DFT results

Crystal & Space group & Functional & Result \\
\hline
Y$_{2}$AgAuTe & #187 & DFT-r2SCAN & unit-cell volume 133.2 Å³; number of formula units Z 1 \\
Ba$_{2}$Mg$_{2}$TiP$_{4}$ & #132 & r2SCAN+rVV10 & unit-cell volume (Z = 2) 458.5 Å³ \\
La$_{2}$CrRu$_{3}$P$_{4}$ & #115 & WC & unit-cell volume 166.4 Å³; number of atoms in the cell 10 \\
CaGaSnH & #156 & LAK & unit-cell volume (Z = 1) 85.66 Å³ \\
Ta$_{5}$B$_{2}$C$_{4}$ & #187 & DFT-r2SCAN & unit-cell volume 115.9 Å³; number of formula units Z 1 \\
WReS$_{2}$Se$_{2}$ & #187 & r2SCAN+D3(BJ) & unit-cell volume (6 atoms) 116.9 Å³ \\
Mo$_{2}$WO$_{9}$ & #164 & PET-OMAD-S (machine-learned potential) & unit-cell volume (12 atoms) 164.2 Å³ \\
CaAg2HfO4 & P42/nnm & DFT-r2SCAN & unit-cell volume 321.4 Å³; number of atoms in the cell 16 \\
Pb$_{2}$LaTaO$_{6}$ & #12 & DFT-PBE & unit-cell volume 318.1 Å³; number of formula units Z 2 \\
Ba$_{2}$ZnBi$_{2}$ & #36 & PET-OMat-S (machine-learned potential) & unit-cell volume 792.1 Å³; number of atoms in the cell 20 \\
bismuth thioiodide & #62 & r2SCAN+rVV10 & unit-cell volume 407.4 Å³; number of atoms in the cell 12 \\
CaTc$_{2}$Si$_{2}$C & #123 & DFT-PBE & unit-cell volume (Z = 1) 91.08 Å³ \\